DFT results

[PBEsol+DMFT] Ti2ZrMoC4(11-20) surface (No. 160), film thickness 6.2 Å: γ = 8.552 mJ/(mol K²)